Calculated properties

r2SCAN+rVV10 run on Br6PoRu (P-31c) finished: unit cell volume (Z = 2) = 485.6 Å³, volume per atom = 30.35 Å³